DFT results

## trigonal Ca₇BeV₄O₁₂ in P3m1
DFT-HSE06 results
unit cell volume (Z = 1): 291.4 Å³
volume per atom: 12.14 Å³

## cubic Mg₃NiO₄ in Pm3̄m
DFT-r2SCAN results
unit cell volume: 73.44 Å³
number of atoms in the cell: 8

## cubic NbVWRu in F4̄3m
DFT-r2SCAN results
unit cell volume: 241.4 Å³
number of atoms in the cell: 16
volume per atom: 15.09 Å³

## monoclinic CoAgCu₂ in P2
MACE-MPA-0 (machine-learned potential) results
unit cell volume: 107.3 Å³
number of atoms in the cell: 8

## CuZnAsCl in Cm
PBE+D3(BJ) results
unit cell volume (8 atoms): 161.9 Å³

## orthorhombic Sc₄Cu₅Ag in Amm2
DFT-HSE06 results
unit cell volume (Z = 2): 335.6 Å³
volume per atom: 16.78 Å³

## Ca4YSe5 in I4/mmm
DFT-PBEsol results
unit cell volume (20 atoms): 491.8 Å³
volume per atom: 24.59 Å³

## triclinic C₂₄H₃₂N₂O₄ in P1̄
r2SCAN+rVV10 results
unit cell volume (Z = 1): 505.3 Å³

## rhombohedral barium bromide iodide in R3m
r2SCAN+rVV10 results
unit cell volume (hexagonal axes, 9 atoms): 401.1 Å³
volume per atom: 44.57 Å³

## cubic MnAuSb in F4̄3m
MACE-MPA-0 (machine-learned potential) results
remark: not the ground state
unit cell volume: 270.3 Å³
number of atoms in the cell: 12

## monoclinic SnSSe in C2/m
PBE+D3(BJ) results
unit cell volume: 289.0 Å³
number of atoms in the cell: 12

## δ-WN in P-6m2
DFT (LDA) results
unit cell volume (2 atoms): 19.78 Å³

## trigonal BiSb₅Te₉ in P3m1
rVV10 results
unit cell volume (15 atoms): 517.2 Å³

## orthorhombic PtCo₃Ge₂Si₂ in Amm2
MACE-MPA-0 (machine-learned potential) results
unit cell volume (Z = 2): 205.6 Å³

## orthorhombic lead diiodide in Cmc2₁
BEEF-vdW results
unit cell volume: 577.1 Å³
number of atoms in the cell: 12

## tetragonal Cs₂GeCl₂I₂ in I4/mmm
PET-OMAD-S (machine-learned potential) results
unit cell volume: 522.5 Å³
number of formula units Z: 2
volume per atom: 37.32 Å³